Calculated properties

YPaS3 in Pnma was studied in r2SCAN, where its unit-cell volume (Z = 4) equals 434.8 Å³.

Mo$_2$SSe$_2$Te in Cm was studied in r2SCAN+D3(BJ), where its unit-cell volume equals 502.5 Å³ and its number of atoms in the cell equals 24.

CeNiGa2 in Cmcm was studied in r2SCAN, where its volume of the unit cell equals 297.3 Å³, its number of formula units Z equals 4 and its volume per atom equals 18.58 Å³.

Within r2SCAN, Cu$_6$Se$_3$S in R3 is found to have a unit cell volume (hexagonal axes) of 491.0 Å³, a number of formula units Z of 3 and a volume per atom of 16.37 Å³.

Within PBEsol, Fe$_3$TlCd$_2$ in P4/mmm is found to have a unit-cell volume (Z = 1) of 95.78 Å³.

Within r2SCAN+U+rVV10, CrSnF$_7$ in P2$_1$ is found to have a unit cell volume (Z = 2) of 214.9 Å³ and a volume per atom of 11.94 Å³.

Within PBEsol, YLuSi2O7 in C2 is found to have a volume of the unit cell (22 atoms) of 279.7 Å³.

Within PBEsol, Lu$_2$C$_3$N$_6$ in R-3c is found to have a cell volume V (hexagonal axes) of 994.6 Å³ and a number of formula units Z of 6.

Within PET-OMAD-S (machine-learned potential), CoIrPt$_4$Al$_8$ in C2/m is found to have a volume of the conventional unit cell of 414.3 Å³ and a number of formula units Z of 2.

Hf5Hg4Al in P4/mmm was studied in r2SCAN, where its unit-cell volume (Z = 1) equals 201.3 Å³.

Within r2SCAN, MgTa$_3$C in Pm-3m is found to have a cell volume (Z = 1) of 80.48 Å³.

InAl$_2$P$_2$As in I-4m2 was studied in PET-OMat-S (machine-learned potential), where its unit-cell volume (12 atoms) equals 281.5 Å³.

Within HSE06, HfTiZr$_6$Pd$_4$ in I4mm is found to have a unit cell volume (24 atoms) of 466.8 Å³ and a volume per atom of 19.45 Å³.

Within r2SCANh, MoZn$_4$In$_7$Sn$_4$P$_{15}$Cl in P1 is found to have a unit-cell volume (Z = 1) of 763.8 Å³ and a volume per atom of 23.87 Å³.

TaRuCo$_2$ in P4/mmm was studied in PBEsol, where its cell volume V (Z = 1) equals 50.09 Å³.

Within PBEsol, Co$_4$CdSi$_3$ in R3 is found to have a cell volume V (hexagonal axes) of 282.1 Å³ and a number of formula units Z of 3.